{"formula": "potassium aluminum gallium selenide K2AlGaSe4", "sg": "I-4, no. 82", "xc": "DFT (LDA)", "unit cell volume [Å³]": 430.5, "number of atoms in the cell": 16}
{"formula": "orthorhombic-II HfO2", "xc": "DFT (PBEsol)", "cell volume V [Å³]": 116.0, "number of atoms in the cell": 12, "volume per atom [Å³]": 9.664}